crystal; symmetry; method; remark; result
Cd2SeTe; P3m1; r²SCAN; doubtful: it includes the strain energy of another functional's geometry; ΔEf -0.63 eV/atom
Cr2O8PbRb2; R-3m, #166; r2SCAN+rVV10; -; "theoretical density 4.98 g/cc; signed distance to the hull of all other phases (positive above) -12 meV atom⁻¹; E_coh per atom 4.71 eV/atom"
anti-Ruddlesden-Popper Ca4OP2; -; GGA-PBE; -; net magnetic moment μ 0.00 Bohr magnetons per atom
RhSbSc; Pnma, #62; r²SCAN; -; "theoretical density 7.77 g/cc; E_coh per atom 4.99 eV/atom; Fermi-level density of states 0.43 per eV per atom"